Computed values

HSE06 gives Na substituting for Pt (site 3 of 3) in tetragonal Pt3Al (P4/mbm, #127) (with 8.33% sodium) a N(E) within ~0.4 eV of E_F of 0.343 states/eV per atom.

r2SCAN predicts that Ti5Ge4 (Pnma, #62) (absolute temperature 600 K) has a size of cubic forces relative to harmonic forces in per cent for classical thermal motion of 20, a percentage of the inverse lifetime of heat-carrying phonons due to four-phonon collisions of 7 and a percentage of lattice thermal conductivity from wave-like tunnelling of 15.